DFT results

DFT (r2SCAN) run on monoclinic hafnium(IV) oxide in #14, vacancy-calcium pair (V_{O}–Ca_{Hf}) finished: metastable E(+/0) - E_VBM = -0.04 eV